DFT results

rhombohedral MgGa₂HfO₆ (R3, #146) | MN15 | unit cell volume (hexagonal axes): 312.0 Å³ | number of atoms in the cell: 30
tetragonal Sr₂TiRuO₆ (P4/mmm, #123) | r2SCAN | unit cell volume (10 atoms): 121.0 Å³ | volume per atom: 12.10 Å³
CdZn4Te4S (I-4) | PET-MAD-S 1.6 (machine-learned potential) | unit cell volume (20 atoms): 551.3 Å³
trigonal BaGeIrO₆ (P312, #149) | r2SCAN | unit cell volume (9 atoms): 131.3 Å³
La6ZnGeC2 (P4/mmm) | PBE+D3 | unit cell volume (Z = 1): 273.5 Å³
La4P2Te (R-3m) | r2SCAN+rVV10 | unit cell volume (hexagonal axes, 21 atoms): 670.5 Å³ | volume per atom: 31.93 Å³
2H-SnS2 (P-3m1) | PBE+D3 | unit cell volume: 69.63 Å³ | number of atoms in the cell: 3 | volume per atom: 23.21 Å³
tetragonal Sr₅Ga₃ (I4/mcm, #140) | r2SCAN | unit cell volume: 1133 Å³ | number of atoms in the cell: 32
hexagonal LiCoO₂ (lithium cobalt oxide) (P6₃mc, #186) | PBE | unit cell volume (Z = 2): 66.15 Å³ | volume per atom: 8.268 Å³
orthorhombic TaReTe₄ (Pmma, #51) | rev-vdW-DF2 | unit cell volume: 311.0 Å³ | number of formula units Z: 2
Pb2RuTaO6 (P4/mmm) | PET-OMat-S (machine-learned potential) | unit cell volume (10 atoms): 132.2 Å³
monoclinic Na₂SiN₂ (C2/m, #12) | LDA | unit cell volume (10 atoms): 144.8 Å³